Simulation summary

r²SCAN+rVV10 predicts that copper disulfide (CuS2) in P-421m has a unit-cell volume of 108.4 Å³, a number of atoms in the cell of 6 and a volume per atom of 18.07 Å³.
PBEsol0 gives antiperovskite Mg3NAs in Pm-3m a unit-cell volume (5 atoms) of 72.77 Å³.
r2SCAN gives MnAuGe in F-43m a unit-cell volume of 227.6 Å³ and a number of formula units Z of 4.
r2SCAN gives Al2GeSe in I-42d a unit-cell volume of 379.2 Å³, a number of formula units Z of 4 and a volume per atom of 23.70 Å³.
r2SCAN predicts that alpha-potassium ytterbium tungstate has a unit-cell volume (Z = 4) of 619.2 Å³ and a volume per atom of 12.90 Å³.
r2SCAN gives ScIrGe in Pnma a unit-cell volume of 199.9 Å³ and a number of atoms in the cell of 12.
SOGGA11 predicts that Ni4In3 in I4/mmm has a unit-cell volume of 233.6 Å³, a number of atoms in the cell of 14 and a volume per atom of 16.68 Å³.
vdW-DF3-opt2 predicts that AuIF6 in Fm-3m has a unit-cell volume (32 atoms) of 693.8 Å³.